According to r²SCAN, beta-yttrium pyrosilicate (at 600 K) has a κph ∥ a of 5.0 W/(m K), a κL along b of 3.0 W/(m K) and a lattice thermal conductivity along [001] of 3.9 W/(m K).

At the r²SCAN+rVV10 level, MgCdSe2 (space group Cm) (at 300 K) shows a κph ∥ a of 4.3 W/(m K), a κL along b of 5.7 W/(m K) and a lattice thermal conductivity along [001] of 5.0 W/(m K).

At the r²SCAN+rVV10 level, CaLaAsTe (space group R3m) (at 300 K) shows a κph ∥ a of 6.0 W/(m K), a κL along b of 6.0 W/(m K) and a lattice thermal conductivity along [001] of 4.6 W/(m K).

At the r²SCAN level, Sr2BN2F (space group Pnma) (at 600 K) shows a lattice contribution to the thermal conductivity of 1.5 W/(m K), a lattice thermal conductivity κ_pure of isotopically pure material of 1.5 W/(m K), a lattice thermal conductivity at a crystallite size of 100 nm of 1.4 W/(m K), a phononic thermal diffusivity of 0.67 mm²/s, a CV/V of 2.28 MJ/(m³ K) and a heat-capacity-weighted anharmonic linewidth-to-frequency ratio in percent of 6.6.